Simulation summary

LiMn2F6 (lithium manganese fluoride) [P21/c, #14] by PBE => density 3.56 g/cm³, cohesive energy 4.35 eV/atom, states at Fermi level 0.15 per eV per atom
barium nitride hydride [P-3m1, #164] by r²SCAN+rVV10 => density 5.35 g/cm³, cohesive energy 3.63 eV/atom
cuprite cuprous oxide, under an applied pressure of 20 GPa by WC => calculated band gap 0.64 eV; vs observed: Cu2O (cuprite, Pn-3m) at ambient pressure: band gap = 2.17 eV
Gd3Ag2In intermetallic [P-3m1, #164] by r2SCAN => bulk modulus 63 GPa